Calculated properties

compound  space group  system  method  remark  result
MoFeAs  Pnma  -  r²SCAN  -  energy above the ground-state hull 197 meV per atom; cohesive energy 4.40 eV/atom; D(EF) 0.51 per eV per atom; γ_band 3.63 mJ/(mol K²); crystal density 9.24 g/cm^3
Ba₂LaAl₂As₄  C2/m, no. 12  -  r²SCAN+rVV10  -  energy above the ground-state hull 81 meV per atom; cohesive energy 4.32 eV/atom; D(EF) 0.42 per eV per atom; γ_band 8.91 mJ/(mol K²); crystal density 5.14 g/cm^3
KNiRhF₅  Imma, no. 74  -  r²SCAN+U  -  energy above the ground-state hull 54 meV per atom; D(EF) 0.23 per eV per atom; γ_band 4.40 mJ/(mol K²); crystal density 4.42 g/cm^3
Hg₃SeS₂  Cc, no. 9  -  r²SCAN+rVV10  -  energy above the ground-state hull 38 meV per atom; cohesive energy 2.05 eV/atom; D(EF) 0.005 per eV per atom; γ_band 0.072 mJ/(mol K²); crystal density 7.73 g/cm^3; ΔEf with SOC -0.219 eV/atom
pyrochlore Hg₂Ta₂O₇  -  -  r²SCAN, harmonic, at constant volume  -  harmonic phonon specific heat Cph at 298 K using the r2SCAN functional 222 J/(mol K)
Ba₃Au₂In₉  Immm, no. 71  -  r²SCAN  -  energy above the ground-state hull 84 meV per atom; cohesive energy 2.99 eV/atom; D(EF) 0.40 per eV per atom; γ_band 13.2 mJ/(mol K²); crystal density 7.74 g/cm^3; ΔEf with SOC -0.520 eV/atom
La₂PdCu₃  Fmmm, no. 69  -  r²SCAN  -  energy above the ground-state hull 9 meV per atom; cohesive energy 4.32 eV/atom; D(EF) 0.74 per eV per atom; γ_band 10.44 mJ/(mol K²); crystal density 7.54 g/cm^3
SrNi3Ga2  P6/mmm  -  r²SCAN  -  energy above the ground-state hull 0.0 meV per atom; cohesive energy 3.96 eV/atom; D(EF) 0.25 per eV per atom; γ_band 3.48 mJ/(mol K²); crystal density 7.14 g/cm^3
amorphous Si85B15 oxynitride with 50% N  -  -  r²SCAN+rVV10  a learned potential made the glass  vibrational entropy S_vib at 300 K 1.35 k_B per atom; vibrational zero-point energy 113 meV per atom
FeAl  Imma, no. 74  at 4 GPa  PBEsol+DMFT  doubtful: the cells may differ in a second way, such as a distortion that only some of them made, so their differences needn't come from the stated change  γ 17.632 mJ/(mol K²)
Cu3Ag2Au3  Immm  -  r²SCAN  -  energy above the ground-state hull 43 meV per atom; cohesive energy 3.48 eV/atom; D(EF) 0.27 per eV per atom; γ_band 5.12 mJ/(mol K²); crystal density 13.58 g/cm^3; ΔEf with SOC -0.025 eV/atom
HfZrVN₂  Cm, no. 8  -  PBEsol+DMFT  -  γ 5.835 mJ/(mol K²)